Zr2Si3CGe4 (R3m, no. 160) by DFT-PBEsol -> unit cell volume (hexagonal axes) 525.0 Å³, number of atoms in the cell 30
TaRuNi4 (F-43m, no. 216) by SevenNet-0 (machine-learned potential) -> unit cell volume (24 atoms) 294.2 Å³
LiMoAlSi (I-4m2, no. 119) by DFT-r2SCAN -> conventional cell volume 107.6 Å³, number of atoms in the cell 8
Y5RuPt2 (Pbam, no. 55) by DFT-r2SCAN -> cell volume V (16 atoms) 390.4 Å³
Y3S5 (P21/m, no. 11) by r2SCAN+rVV10 -> conventional cell volume 719.7 Å³, number of atoms in the cell 32
CoSb2O6 (P42/mnm, no. 136) by rev-vdW-DF2 -> unit-cell volume 207.9 Å³, number of atoms in the cell 18, volume per atom 11.55 Å³
KVF6 (R-3m, no. 166) by DFT-r2SCAN -> volume of the unit cell (hexagonal axes, 24 atoms) 340.3 Å³
V3C (Cmcm) by GFN1-xTB (tight binding) (remark: doubtful: it relaxed to a cell whose proportions differ from the given one's by over 8%) -> volume of the conventional unit cell 185.8 Å³, number of formula units Z 4
CaZn2 (Imma, no. 74) by DFT-r2SCAN -> cell volume 247.6 Å³, number of atoms in the cell 12
CoBe2Al4 (Cmcm, no. 63) by DFT-r2SCAN -> unit cell volume (28 atoms) 348.6 Å³, volume per atom 12.45 Å³
VCrGa (I4mm, no. 107) by DFT-r2SCAN -> cell volume V (6 atoms) 82.74 Å³
SrZrO3 (P4mm, no. 99) by DFT-PBEsol -> conventional cell volume 70.87 Å³, number of atoms in the cell 5, volume per atom 14.17 Å³
Zr3O (R-3c, no. 167) by DFT-r2SCAN -> volume of the conventional unit cell (hexagonal axes) 431.8 Å³, number of atoms in the cell 24
In2Si3O9 (P63/mcm, no. 193) by MACE-MPA-0 (machine-learned potential) -> volume of the unit cell 359.0 Å³, number of formula units Z 2
Ruddlesden-Popper Ba2SnO4 by DFT-PBE -> cell volume 237.5 Å³, number of atoms in the cell 14
Hf4GaO8 (F-43m) by MS1 -> volume of the unit cell (52 atoms) 773.1 Å³